Calculated properties

## rhombohedral BiPbTe2Br [R-3m]
r²SCAN+rVV10 results
volume of the unit cell (hexagonal axes): 1058 Å³
number of atoms in the cell: 30

## tetragonal ZnMgBa2 [P4/mmm]
r2SCAN results
volume of the unit cell: 151.5 Å³
number of formula units Z: 1

## rhombohedral HfMnO3 [R-3]
r²SCAN+U+rVV10 results
volume of the unit cell (hexagonal axes, Z = 6): 362.7 Å³

## monoclinic As3Sb [Pm]
PBEsol+D3(BJ) results
volume of the unit cell (4 atoms): 90.19 Å³
volume per atom: 22.55 Å³

## YCu4As2 [P42/mnm]
r2SCAN results
volume of the unit cell: 213.9 Å³
number of atoms in the cell: 14
volume per atom: 15.28 Å³

## rhombohedral bismuth ferrite
PBE results
volume of the unit cell (hexagonal axes): 385.0 Å³
number of atoms in the cell: 30

## rhombohedral YScO3 [R-3]
PBEsol results
volume of the unit cell (hexagonal axes): 385.6 Å³
number of atoms in the cell: 30

## orthorhombic GaIn3Se4 [Cmcm]
HSE06 results
volume of the unit cell: 923.4 Å³
number of formula units Z: 4

## Sr4PSbICl [P2/m]
r2SCAN results
volume of the unit cell (Z = 1): 286.3 Å³

## tetragonal CrZrGe [I4/mmm]
PBEsol results
remark: not the ground state; doubtful
volume of the unit cell (12 atoms): 190.7 Å³

## orthorhombic TaTi2C3 [Cmmm]
r2SCAN results
volume of the unit cell (Z = 4): 251.8 Å³
volume per atom: 10.49 Å³

## orthorhombic NaRb3H4Po4 [Imm2]
LDA results
volume of the unit cell: 707.2 Å³
number of atoms in the cell: 24